First-principles data

| formula | theory | valence band lineup (film measured from the substrate) [eV] | conduction band lineup (film measured from the substrate) [eV] |
|---|---|---|---|
| P-4m2 Ga2AsP(112) [zincblende (110)] on R3m MoS2(0001) | r²SCAN+rVV10 with HSE06 band edges | 0.23 | 0.58 |